Task: estimate the r²SCAN result for Ga2B [P-1].
Answer: enthalpy of formation 0.08 eV atom⁻¹

Task: estimate the HSE06+SOC result for the GaAsP (P fraction 0.5)–GaAsP (P fraction 0.6875) heterointerface grown on Al₀.₃₁₂₅Ga₀.₆₈₇₅P(001).
Answer: conduction band offset E_c(GaAs₀.₃₁₂₅P₀.₆₈₇₅) − E_c(GaAs₀.₅P₀.₅) 0.000 eV, valence band offset E_v(GaAs₀.₅P₀.₅) − E_v(GaAs₀.₃₁₂₅P₀.₆₈₇₅) 0.124 eV, computed band gap of GaAs₀.₅P₀.₅ 1.834 eV and computed band gap of GaAs₀.₃₁₂₅P₀.₆₈₇₅ 1.958 eV

Task: estimate the HSE06 result for calcium metagermanate wollastonite [P1̄].
Answer: computed E_g^dir 5.55 eV

Task: estimate the HSE03 result for neutral V_{Zn} in Ca1 La2 Zn1 [P4/mmm] (periodic cell with 32 atoms).
Answer: D(E) averaged from about 0.4 eV below to about 0.4 eV above E_F 0.949 states/eV per atom